Calculated properties

Task: estimate the HSE06 result for CaTa2O6 in Pm-3.
Answer: calculated VBM–CBM gap 4.0 eV
Experiment gives CaTa2O6 (phase not stated) a band gap of 4.0 eV.

Task: estimate the r2SCAN result for Ba₂CuB₂O₆ in R-3m, rhombohedral.
Answer: calculated VBM–CBM gap 0.0 eV

Task: estimate the revPBE result for vanadyl molybdate in P4/n, tetragonal.
Answer: calculated VBM–CBM gap 0.9 eV
Measurements on it find an optical gap of 0.9 eV (direct allowed plot, lower of two edges, photoacoustic spectroscopy).

Q: What does HSE06 give for Cd₂LaZn₃ in P6/mmm, hexagonal?
A: The calculated VBM–CBM gap is 0.0 eV.

Q: What does HSE06 give for CsSbN2 in Fd-3m (at 4 GPa)?
A: The calculated VBM–CBM gap is 1.9 eV.

Task: estimate the HSE06 result for KNaReCl₆ in P-31c, trigonal.
Answer: calculated VBM–CBM gap 3.1 eV

Task: estimate the r2SCAN result for NbV₂Co₉ in P4/mmm, tetragonal.
Answer: calculated VBM–CBM gap 0.0 eV

Task: estimate the vdW-DF2 result for CsLuO₂ in R-3m, rhombohedral.
Answer: calculated VBM–CBM gap 2.4 eV

Task: estimate the HSE06 result for Pt₂BiN₃ in P2₁, monoclinic.
Answer: calculated VBM–CBM gap 0.0 eV

Task: estimate the HSE06 result for NbMnCoAl in F-43m, cubic.
Answer: calculated VBM–CBM gap 1.2 eV

Q: What does r2SCAN give for Ga₆PAs₄Sb in Pmm2, orthorhombic?
A: The calculated VBM–CBM gap is 0.7 eV.

Q: What does HSE06 give for CdSeO₄·H₂O in P2₁/c, monoclinic?
A: The calculated VBM–CBM gap is 4.7 eV.